Calculated properties

| Formula | Symmetry | Functional | Remark | Result |
|---|---|---|---|---|
| Mn4B4H | #25 | r2SCAN meta-GGA | the magnetic order is undecided | total spin moment 9.07 μB/formula unit |
| EuIn2 | P-3m1 | DFT (PBE) | - | magnetic moment 7.2 μB per formula unit |
| YCo3Ag3 | #63 | r2SCAN meta-GGA | the magnetic order is undecided | total magnetic moment 5.28 μB/formula unit |
| NiPtO3 | #148 | TASK | - | magnetic moment per formula unit 0.00 μB |